First-principles data

[r²SCAN] tetragonal Co14Pt (No. 136): energy of the cheapest swap of two unlike atoms = -0.72 eV
[r²SCAN] quaternary Heusler MnCoNiSn (No. 216): energy of the cheapest swap of two unlike atoms = 0.06 eV
[r²SCAN] CsCl-type TiFe: energy of the cheapest swap of two unlike atoms = 2.27 eV
[r²SCAN] tetragonal Sc2CoZn (No. 123): energy of the cheapest swap of two unlike atoms = 0.60 eV
[r²SCAN] V5GaC2 (Immm): energy of the cheapest swap of two unlike atoms = 2.69 eV
[r²SCAN+rVV10] tetragonal AgZn2InTe4 (No. 82), elements: metals: energy of the cheapest swap of two unlike atoms = 0.20 eV
[r²SCAN] AuTaN2 (P-1), elements: metals: energy of the cheapest swap of two unlike atoms = 5.64 eV
[r²SCAN+rVV10] sulvanite Cu3NbTe4 (P-43m), elements: metals: energy of the cheapest swap of two unlike atoms = 2.86 eV